Computed values

1. In5RbS8 [No. 12], sulfur-on-indium antisite (S(In)), 4i site at (0.21, 0, 0.84): r²SCAN with HSE06 band edges (remark: further charges may be stable) (+1/-1) charge transition level above the VBM 1.46 eV, (+1/-1) charge transition level below the CBM 0.87 eV
2. Mg3Rb4H10 [No. 64], magnesium vacancy (V(Mg)), 4a (0, 0, 0): r²SCAN with HSE06 band edges (+2/0) charge transition level above the VBM 1.95 eV, (+2/0) charge transition level below the CBM 2.51 eV, (0/-2) charge transition level above the VBM 2.95 eV, (0/-2) charge transition level below the CBM 1.52 eV
3. Y2Si2O7 [P21/m], interstitial O: DD-RSH-CAM (+2/+1) charge transition level above the VBM 1.53 eV, (+2/+1) charge transition level below the CBM 7.54 eV, (+1/0) charge transition level above the VBM 2.37 eV, (+1/0) charge transition level below the CBM 6.70 eV, (0/-2) charge transition level above the VBM 3.80 eV, (0/-2) charge transition level below the CBM 5.26 eV
4. Na3OCl [No. 221], interstitial sodium (Na(i)): HSE (+1/0) charge transition level above the VBM 3.56 eV, (+1/0) charge transition level below the CBM 0.03 eV